We ran r²SCAN on FeYB4 [Pbam, orthorhombic] and found that its N(EF) is 0.20 per eV per atom.
We ran r²SCAN on Ti3Se3S [P6_3/m, hexagonal] and found that its absorptive part of the interband relative permittivity at 0.5 eV is 37, its absorptive part of the interband relative permittivity at 0.75 eV is 30, its absorptive part of the interband relative permittivity at 1 eV is 36, its absorptive part of the interband relative permittivity at 1.25 eV is 12, its absorptive part of the interband relative permittivity at 1.5 eV is 10 and its absorptive part of the interband relative permittivity at 2 eV is 7.9.
When the 99Ru Mössbauer spectrum of Ru7Ra2O18 [P-1, triclinic] is calculated with r²SCAN, the ⟨δ⟩ relative to Ru metal is -0.11 mm/s.
We ran r2SCAN+U on AmCoCu2Ba2O7 [Pmmm, orthorhombic] and found that its saturation magnetization is 0.49 T and its spin polarisation at the Fermi level is 61 %.
We ran r2SCAN+U shifted to the HSE06 gap on Sn2FeMgO6 [P1, triclinic] and found that its n(589 nm) at 29° from c is 1.97, its principal refractive index at 589 nm (50° from b) is 2.01 and its principal refractive index at 589 nm (22° from a) is 2.02.
When Sn2Al4NiCa2 [I4/mmm, tetragonal] is calculated with r²SCAN, the C11 is 130 GPa, the C12 is 34.4 GPa, the C13 is 33.4 GPa, the C33 is 115 GPa, the C44 is 32.6 GPa and the C66 is 50.6 GPa.
We ran HSE on LaTlK2O4 [P2/m, monoclinic] and found that its calculated Eg is 2.33 eV.
We ran HSE on GeOTe [P2_1/m, monoclinic] (remark: doubtful: it includes the strain energy of another functional's geometry) and found that its E_form is -0.51 eV/atom.
When Sc4RuCu2Al [R-3m] is calculated with r²SCAN, the bulk modulus is 102 GPa.
When AlZn2AgTe4 [I-42m, tetragonal] (at 300 K) is calculated with r2SCAN+rVV10, the frequency below which phonons contribute 50% of κL is 26 cm-1 and the frequency below which phonons contribute 90% of κL is 72 cm-1.
When Kurrol's salt (NaPO3) [P2_1/c, monoclinic] is calculated with r²SCAN, the effective hole mass along the ab-plane normal is 16 m₀, the hole effective mass along the b axis is 25 m₀ and the m*h,a is 35 m₀.
When CsI (CsCl structure, Pm-3m) is measured, the bulk modulus is 12.8 GPa (298 K, adiabatic). When rocksalt CsI is calculated with DFT-LDA, the bulk modulus is 13 GPa.
We ran r²SCAN on a dilute F solute on P's site in TiFeP [Pnma] and found that its solution energy at the solubility limit is 3.51 eV and its volume change ΔV is 2.7 Å³ per solute atom.
As measured, ZnS (phase not stated) has a defect level above the valence band of 550 meV (for P, acceptor). When P at the S position in 8H-ZnS (site 2b at 1/3 2/3 0.22) is calculated with HSE, the trap level Et − Ev (-/0) is 0.94 eV and the trap depth Ec − Et (-/0) is 2.45 eV.
We ran r²SCAN on GaAuZr [P6_3mc, hexagonal] and found that its E_form is -0.69 eV/atom.
We ran r²SCAN on amorphous ZrO2 with a crystalline PtRh overlayer, with 7 interfacial O atoms per nm² (remark: a learned potential made the glass; this method failed its lab check) and found that its effective gate work function φm,eff is 6.420 eV.